We ran r2SCAN meta-GGA on rhombohedral Ni2AuAl4 (R-3m) and found that its unit cell volume (hexagonal axes, 21 atoms) is 326.7 Å³.
We ran r²SCAN+D3(BJ)-ATM on monoclinic Ca2Pd2TeSeO12 (C2) and found that its unit-cell volume (Z = 2) is 446.7 Å³.